First-principles data

C5H9CdClN2S3 (P-1) by r²SCAN+rVV10 => occupation n_2p per C atom 2.8, normalized first moment of the occupied C 2p projected density of states about the VBM -4.94 eV, occupation n_3p per S atom 3.9, normalized first moment of the occupied S 3p projected density of states about the VBM -2.61 eV, occupation n_3p per Cl atom 5.7, normalized first moment of the occupied Cl 3p projected density of states about the VBM -1.80 eV